First-principles data

monoclinic AlGa2Cu [P21/m, no. 11] by r²SCAN => ε″ (interband, 0.5 eV) 37, ε″ (interband, 0.75 eV) 34, ε″ (interband, 1 eV) 28, ε″ (interband, 1.25 eV) 36, ε″ (interband, 1.5 eV) 45, ε″ (interband, 2 eV) 46
tetragonal PbTe [I4/mmm, no. 139] by r2SCAN+rVV10 => CBM effective mass 0.28 mₑ [expt.: PbTe (Fm-3m): electron mass 0.22 m_e (300 K)]